First-principles data

According to G0W0 from r2SCAN, with spin-orbit coupling where it matters, averaged at 300 K, over all directions, CdTe2Zn in I-42d has a mean hole mass by G0W0 of 0.49 mₑ.
According to G0W0 from r2SCAN, with spin-orbit coupling where it matters, averaged at 300 K, over all directions, wurtzite gallium(III) antimonide has a mean hole mass by G0W0 of 0.22 mₑ. In the lab, GaSb (F-43m) shows a hole mass of 0.06 m_e (smallest effective mass).
According to G0W0 from r2SCAN, with spin-orbit coupling where it matters, averaged at 300 K, over all directions, Cd2Sc3SbS8 in R-3m (start: r²SCAN, carriers: holes) has a mean hole mass by G0W0 of 0.66 mₑ.